Hf3Zn3N in Fd-3m | DFT (r2SCAN) | cell volume V 1702 Å³ | number of atoms in the cell 112
tetragonal Pb18TiSnO22 in No. 79 | HSE06+D3 | cell volume V 1488 Å³ | number of formula units Z 2
tetragonal NdInO in No. 129 | SevenNet-0 (machine-learned potential) (remark: doubtful: it relaxed to a cell whose proportions differ from the given one's by over 8%) | cell volume V (6 atoms) 134.4 Å³
AlB3Sb3As in Cm | DFT-PBEsol | cell volume V (Z = 2) 305.8 Å³
Li2Sr2Nb3O10 in I4/mmm | r2SCAN+rVV10 | cell volume V (Z = 2) 409.7 Å³
tetragonal TaCu2 in No. 139 | DFT (r2SCAN) | cell volume V 82.13 Å³ | number of atoms in the cell 6
ScCuGa2 in Cmcm | hybrid DFT (HSE06) | cell volume V 258.7 Å³ | number of formula units Z 4 | volume per atom 16.17 Å³
anatase-type zirconia | vdW-DF-C09 | cell volume V (Z = 4) 171.8 Å³
cubic Ti4BC3 in No. 221 | DFT (r2SCAN) | cell volume V 83.52 Å³ | number of atoms in the cell 8
Sc2HfZr in R3m | DFT (r2SCAN) | cell volume V (hexagonal axes, 12 atoms) 283.1 Å³
NdIrIn2 in Cmcm | DFT (r2SCAN) | cell volume V (Z = 4) 364.3 Å³
cubic TiAg in No. 221 | DFT (LDA) | cell volume V 32.82 Å³ | number of formula units Z 1 | volume per atom 16.41 Å³
MnP-type NiSi in Pnma | DFT (r2SCAN) | cell volume V (8 atoms) 95.22 Å³
cubic RuNi7 in No. 225 | DFT (r2SCAN) | cell volume V (32 atoms) 355.3 Å³ | volume per atom 11.10 Å³
Be2CuGaSe4 in I-42m | hybrid DFT (HSE06) | cell volume V (16 atoms) 311.7 Å³
monoclinic NiFeHfO5 in No. 7 | r2SCAN+U | cell volume V 332.2 Å³ | number of atoms in the cell 32 | volume per atom 10.38 Å³
Pt8GeSi7 in Pm | SevenNet-0 (machine-learned potential) | cell volume V 250.8 Å³ | number of atoms in the cell 16
rhombohedral Ga2Al3P2Bi3 in No. 160 | PET-MAD-S 1.6 (machine-learned potential) | cell volume V (hexagonal axes, 30 atoms) 810.9 Å³
tetragonal Ti4PtPd in No. 123 | hybrid DFT (HSE06) | cell volume V (Z = 1) 94.90 Å³
Cs6Au2OCl2 in C2/m | r2SCAN+rVV10 | cell volume V (22 atoms) 944.2 Å³
tetragonal LaRh2Ge2 in No. 139 | PET-MAD-S 1.6 (machine-learned potential) | cell volume V 186.6 Å³ | number of formula units Z 2
trigonal B8N3As4Sb in No. 156 | MACE-MPA-0 (machine-learned potential) | cell volume V (Z = 1) 186.7 Å³
PbSb2O6-type calcium metaantimonate in No. 162 | MACE-MPA-0 (machine-learned potential) | cell volume V 125.0 Å³ | number of formula units Z 1
tetragonal Li2HfTiRh2Pb2 in No. 115 | hybrid DFT (HSE06) | cell volume V 130.7 Å³ | number of atoms in the cell 8